Simulation summary

Compound; Symmetry; Case; Functional; Result
zinc-blende Ge0.5Si0.5; -; p-type carriers; HSE06 with spin–orbit coupling; "maximum S²σ/τ at 300 K for abs(S) ≥ 100 μV/K 8.8 ×10¹⁰ W/(m K² s); maximum S²σ/τ at 600 K for abs(S) ≥ 100 μV/K 33 ×10¹⁰ W/(m K² s)"
tetragonal ordered Mg0.5Cd0.5S; P-4m2; electrons in the conduction band; r2SCAN with spin–orbit coupling; "maximum power factor per unit relaxation time (PF/τ) at 300 K 2.0 ×10¹⁰ W/(m K² s); maximum power factor per unit relaxation time (PF/τ) at 600 K 5.4 ×10¹⁰ W/(m K² s); maximum power factor per unit relaxation time (PF/τ) at 900 K 9.7 ×10¹⁰ W/(m K² s)"